Calculated properties

With r²SCAN+rVV10, we obtain for orthorhombic strontium lanthanum copper telluride SrLaCuTe3 (space group Cmcm, No. 63) an energy separation between the two highest valence bands of 0.00 eV. With r²SCAN, we obtain for orthorhombic Sr3Zn9In2 intermetallic (space group Immm, No. 71) a R at λ = 450 nm of 67 %, a R at λ = 550 nm of 69 %, a R at λ = 633 nm of 68 % and a R at λ = 650 nm of 69 %. With r²SCAN, we obtain for ScTa2Al4 (space group I4/mmm) an absorption cross section per unit volume of a small sphere in water from 400 to 700 nm of 14 μm²/μm³ and an absorption cross section per unit volume of a small sphere in water from 700 to 1350 nm of 5.2 μm²/μm³. With r²SCAN, we obtain for orthorhombic zirconium nickel boride ZrNi5B2 (space group Immm, No. 71) a magnitude of C_Q(B) of 0.515 MHz and a maximum boron nuclear quadrupole resonance (NQR) frequency of 0.260 MHz. With r²SCAN + SOC, we obtain for hole carriers in monoclinic barium lanthanum niobium oxide Ba2LaNbO6 (space group C2/m, No. 12) an absolute Seebeck coefficient S(T = 300 K) at doping level N = 1e+18 cm⁻³ of 756 μV/K, an absolute Seebeck coefficient S(T = 300 K) at doping level N = 1e+19 cm⁻³ of 558 μV/K, an absolute Seebeck coefficient S(T = 300 K) at doping level N = 1e+20 cm⁻³ of 360 μV/K and an absolute Seebeck coefficient S(T = 300 K) at doping level N = 1e+21 cm⁻³ of 168 μV/K. Calculations on electron carriers in trigonal potassium sodium thorium fluoride KNaThF6 (space group P-3, No. 147) with r²SCAN + SOC (remark: The electrons are so heavy that they may hop rather than move in bands, which the calculation assumes) yield a maximum S²σ/τ at room temperature of 1.9 ×10¹⁰ W/(m K² s), a maximum S²σ/τ at 600 K of 1.8 ×10¹⁰ W/(m K² s) and a maximum S²σ/τ at 900 K of 1.6 ×10¹⁰ W/(m K² s). With r²SCAN, we obtain for rhombohedral CaIr6Ga12 intermetallic (space group R-3m, No. 166) an electronic density of states at the Fermi level N(E_F) of 0.30 per eV per atom. Calculations on monoclinic barium iron chromium oxide BaFeCr2O8 (space group C2/m, No. 12) with r²SCAN+U yield a b-axis hole effective mass of 1.7 m0 and a hole effective mass at 2 degrees from the crystallographic a direction of 10 m0. Calculations on NbAs(001) on top of InP(110) with r²SCAN+rVV10 yield a shortest interfacial contact distance of 2.53 Å. With r²SCAN, we obtain for orthorhombic Mg4CoSn intermetallic (space group Immm, No. 71) a plasma energy of 2.86 eV, a square root of the mean-square Fermi velocity of 5.88 ×10⁵ m/s, a product of electrical resistivity ρ and carrier mean free path λ of 38.2 ×10⁻¹⁶ Ω m², a min. plasma freq. of 2.44 eV, a max. plasma freq. of 3.09 eV and a product of bulk resistivity and mean free path (ρ_0λ) along the optimal axis of 33.7 ×10⁻¹⁶ Ω m². Calculations on monoclinic bismuth oxide (Bi2O3) (space group P21/c, No. 14) with r²SCAN (remark: without LO-TO splitting) yield a top zone-centre optical mode of 603 cm-1. Calculations on the (110) face of cubic Zr2MoRh intermetallic (space group Fm-3m, No. 225) (9.2 Å thick film) with HSE yield a density of states within about 0.2 eV of the Fermi energy of 0.658 states/eV per atom. Calculations on c-boron nitride (under +1.5% shear between [110] and [001]) with GGA-PBEsol yield a lowest zone-centre optic mode frequency (negative when imaginary) of 1026 cm-1. Calculations on monoclinic Sc2(SeO3)(SeO4)(TeO3) (space group P21/c, No. 14) (temperature: 300 K) with r²SCAN yield an ω at 50% κ_ph accumulation (100 nm grains) of 47 cm-1 and an ω at 90% κ_ph accumulation (100 nm grains) of 289 cm-1. Calculations on CuZnNiF6 (space group P42nm) with r²SCAN+U yield a copper electric field gradient (V_zz) of 30.8 ×10²¹ V/m², an asymmetry parameter of the electric field gradient at Cu of 0.21, a magnitude of C_Q(Cu) of 164 MHz, a maximum copper nuclear quadrupole resonance (NQR) frequency of 82.6 MHz, a zinc electric field gradient (V_zz) of -3.26 ×10²¹ V/m² and an asymmetry parameter of the electric field gradient at Zn of 0.85. With r²SCAN, we obtain for RbPtPb2 (space group Cmcm) an imaginary part of the interband dielectric function at 0.5 eV of 27, an imaginary part of the interband dielectric function at 0.75 eV of 21, an imaginary part of the interband dielectric function at 1 eV of 16, an imaginary part of the interband dielectric function at 1.25 eV of 18, an imaginary part of the interband dielectric function at 1.5 eV of 15 and an imaginary part of the interband dielectric function at 2 eV of 15. With r²SCAN shifted to the HSE06 gap, we obtain for tetragonal Ba2YCu3O6 (space group P4/mmm) a calculated optical absorption onset relative to E_g of 0.62 eV, an E_onset (direct absorption, α = 10/μm) of 3.69 eV, an α at 589 nm (direct transitions only) of 0.00 per μm and a theoretical maximum power conversion efficiency of a 0.5 μm thick solar cell from direct absorption of 3.3 %. Calculations on Sn substituting for Cu in Cu2SiS3 (space group Cmc21) (1 in 12) with r²SCAN+rVV10 yield a net spin magnetization integrated over the cell of 1 Bohr magnetons and a largest local magnetic moment (spin contribution) of 0.206 Bohr magnetons. Calculations on trigonal ordered Ga0.5Al0.5N (space group P3m1, No. 156) with r²SCAN (remark: signs depend on the cell's orientation) yield an electronic EO coefficient r33^el of 0.07 pm/V, an electronic EO coefficient r13^el of 0.11 pm/V, an electronic EO coefficient r51^el of 0.11 pm/V and an electronic EO coefficient r22^el of -0.26 pm/V. With N12-SX, we obtain for NbRuSi (space group P-62m) a density of states within about 0.2 eV of the Fermi energy of 0.468 states/eV per atom. Calculations on a-Fe-Ni-P (25 at.% Ni and 25 at.% P, balance Fe) with r²SCAN (remark: a learned potential made the glass) yield a density ρ of 7.24 g/cm³. Calculations on triclinic C12H14Cl4N4O2Pt (space group P-1, No. 2) with r²SCAN+rVV10 yield an energy separation between the two highest valence bands of 0.03 eV. Calculations on triclinic RbH2I3O9 (space group P1, No. 1) with r²SCAN yield an energy separation between the two highest valence bands of 0.06 eV. With r²SCAN and r²SCAN+rVV10, we obtain for As2S3 (space group R-3m) (remark: has imaginary modes) an electronic contribution to the dielectric constant of 19.5, a RI of 4.41, a double refraction of 1.833, a below-bandgap Fresnel reflectance of 0.398, a high-frequency polarizability α_∞ of 20.9 Å³ per formula unit and a highest polar longitudinal optical phonon frequency of 324 cm-1. Measurements on As2S3 (P21/c) find an electronic permittivity of 7.5. Measurements on As2S3 (amorphous) find a refractive index of 2.4 (fiber glass). Measurements on As2S3 (orpiment, P21/c) find a size of the birefringence of 0.6 (at 589 nm). With HSE, we obtain for rhombohedral yttrium monobromide (YBr) (space group R-3m, No. 166) a calculated lowest direct bandgap of 1.20 eV. Calculations on the hexagonal strontium vanadium oxide SrV6O11(10-10) surface (space group P63/mmc, No. 194) (terminated by 2 O (out of SrVO4) over 4 V, SrVO4 and O) with r²SCAN yield a workfunction of 4.14 eV. Calculations on orthorhombic LaOSe (space group Cmce, No. 64) with HSE06+D3 yield an electronic contribution to the dielectric constant of 6.34, a minimum optical phonon frequency at q = 0 of 60 cm-1 and a highest phonon frequency at Γ with the non-analytical term correction of 512 cm-1. Calculations on hexagonal silver copper fluoride Ag5Cu3F12 (space group P-62m, No. 189) with r²SCAN+U yield a d_NN(Cu–F) of 1.88 Å and a d_NN(Ag–F) of 2.29 Å. With PET-MAD-S 1.6+D3(BJ) (machine-learned potential), we obtain for monoclinic ordered BiSbS0.5Te2.5 (space group P2/m, No. 10) (remark: without LO-TO splitting) a top zone-centre optical mode of 171 cm-1. Calculations on monoclinic AuAsSe (space group Cm, No. 8) (lattice parameters set to AuAsTe values) with r²SCAN+D3(BJ) yield a lowest zone-centre optic mode frequency (negative when imaginary) of 61.61 cm-1. With r²SCAN, we obtain for trigonal YInTeO6 (space group P-31c, No. 163) (temperature: 300 K) a phononic part of the thermal conductivity of 9.2 W/m·K, an isotopically pure lattice thermal conductivity of 9.3 W/m·K, a lattice thermal conductivity at a crystallite size of 100 nm of 5.3 W/m·K, a phonon thermal diffusivity D_ph of 3.9 mm²/s, a volumetric heat capacity at constant volume of 2.37 MJ/(m³ K) and an anharmonic phonon line width in % of frequency (heat-capacity-weighted average) of 1.1. With r²SCAN, we obtain for hexagonal ordered V2Ga0.5Al0.5N (space group P-6m2, No. 187) a magnitude of C_Q(Al) of 13.0 MHz, a maximum aluminum nuclear quadrupole resonance (NQR) frequency of 3.90 MHz, a nitrogen electric field gradient (V_zz) of 0.34 ×10²¹ V/m², an asymmetry parameter of the electric field gradient at N of 0.28, a magnitude of C_Q(N) of 0.169 MHz and a maximum nitrogen nuclear quadrupole resonance (NQR) frequency of 0.139 MHz.